formula & symmetry & functional & energy above hull (E$_{hull}$) [meV atom⁻¹] & E$_{coh}$ per atom [eV per atom] & calculated density [g/cm³] \\
\hline
C$_{16}$H$_{18}$O$_{3}$ & P2$_{1}$, No. 4 & r2SCAN+rVV10 & 183 & 4.88 & 1.44 \\
Rb$_{2}$LiLaCl$_{6}$ & Fm$\bar{3}$m, No. 225 & r2SCAN+rVV10 & 63 & 4.00 & 3.03 \\